Ta4NiCo (I422, no. 97) (uniaxial strain ∥ [001]: +1%) was studied in PBEsol, where its lowest optical phonon at the zone centre (negative if imaginary) equals 70.23 cm⁻¹.